First-principles data

r²SCAN+rVV10 gives KAg3Te2 (space group P321, No. 150) a conventional cell volume of 179.4 Å³ and a number of formula units Z of 1.

DFT-r2SCAN predicts that BaBiO(BO3) (space group Pnma, No. 62) has a conventional cell volume (Z = 4) of 432.6 Å³ and a volume per atom of 15.45 Å³.

DFT-PBEsol gives FeNi5Te6 (space group R-3) a conventional cell volume (hexagonal axes, Z = 3) of 629.9 Å³.

rVV10 gives Ge2Ga2Te5 (space group P-3m1) a conventional cell volume of 256.9 Å³ and a number of formula units Z of 1.

DFT-r2SCAN gives Sr7LaPt2 (space group C2, No. 5) a conventional cell volume (Z = 2) of 903.6 Å³.

rVV10 gives ScClI2 (space group Cm, No. 8) a conventional cell volume (Z = 2) of 320.9 Å³.

DFT-r2SCAN gives Zr4SnC2Se (space group P-6m2, No. 187) a conventional cell volume (8 atoms) of 138.6 Å³.

DFT-r2SCAN predicts that TiPt2Cu (space group P4/mmm, No. 123) has a conventional cell volume (4 atoms) of 57.92 Å³.

DFT-r2SCAN predicts that Mn3Ge (space group P63/mmc, No. 194) (remark: doubtful) has a conventional cell volume (Z = 2) of 112.9 Å³.

r²SCAN+D3(BJ) predicts that AlB7N8 (space group Pmm2, No. 25) has a conventional cell volume of 150.3 Å³, a number of formula units Z of 1 and a volume per atom of 9.396 Å³.

DFT-r2SCAN predicts that IrPdZnAl (space group P4mm, No. 99) has a conventional cell volume of 54.80 Å³ and a number of formula units Z of 1.

r²SCAN+rVV10 gives Sr2La2O5 (space group Cmce) a conventional cell volume of 567.4 Å³ and a number of atoms in the cell of 36.

SevenNet-0 (machine-learned potential) predicts that half-Heusler HfNiSi has a conventional cell volume (Z = 4) of 195.6 Å³ and a volume per atom of 16.30 Å³.

r²SCAN+rVV10 predicts that GdO(NO2) (space group Cmme, No. 67) has a conventional cell volume of 275.8 Å³ and a number of formula units Z of 4.

DFT-HSE06 predicts that LaCo2PbSi (space group I4mm) has a conventional cell volume (10 atoms) of 185.7 Å³.

r²SCAN+D3(BJ)-ATM predicts that Fr2Tl3I5 (space group C2/m, No. 12) has a conventional cell volume (Z = 2) of 1005 Å³.

HSE06+D3 predicts that Bi4As2Se3 (space group P-3m1) has a conventional cell volume (9 atoms) of 241.3 Å³.

DFT-PBEsol predicts that Ag2BiGaO4 (space group P-3m1, No. 164) has a conventional cell volume of 116.7 Å³ and a number of atoms in the cell of 8.

rVV10 predicts that HfSnSe4 (space group P2/m) has a conventional cell volume (Z = 1) of 160.3 Å³.

DFT-PBEsol predicts that FePt2Ni8 (space group C2/m, No. 12) has a conventional cell volume (Z = 2) of 251.0 Å³.

r²SCAN+rVV10 gives Mn3Cr2Se6 (space group P-3m1, No. 164) a conventional cell volume (11 atoms) of 221.5 Å³ and a volume per atom of 20.14 Å³.

DFT-r2SCAN predicts that PtNi2 (space group C2/m, No. 12) has a conventional cell volume (Z = 4) of 147.9 Å³.

DFT-r2SCAN predicts that Ba2Nb3O8 (space group C2/m) has a conventional cell volume of 405.3 Å³ and a number of atoms in the cell of 26.

DFT-PBEsol predicts that KLiO (space group Cmce, No. 64) has a conventional cell volume of 348.9 Å³ and a number of formula units Z of 8.

DFT-r2SCAN predicts that SrIn2 (space group I41/amd, No. 141) has a conventional cell volume (Z = 4) of 388.8 Å³.

r²SCAN+U predicts that ScTi3O6 (space group C2/m) has a conventional cell volume of 460.4 Å³ and a number of formula units Z of 4.

DFT-PBEsol gives DyIrAl2 (space group Cmcm) (remark: not the ground state) a conventional cell volume (Z = 4) of 296.3 Å³.

DFT-r2SCAN gives Au4Li3 (space group Immm, No. 71) a conventional cell volume (14 atoms) of 217.5 Å³.

DFT-PBEsol predicts that HfZr3CN3 (space group P3m1) has a conventional cell volume of 95.52 Å³ and a number of formula units Z of 1.

SCAN gives NiAl3 (space group Pmmm, No. 47) a conventional cell volume (Z = 1) of 54.99 Å³ and a volume per atom of 13.75 Å³.

DFT (LDA) gives CuAl2PTe2 (space group I-4m2) a conventional cell volume of 288.8 Å³ and a number of atoms in the cell of 12.

PBE+U predicts that Rb2K2Ni2O5 (space group P21/c) has a conventional cell volume (22 atoms) of 399.7 Å³.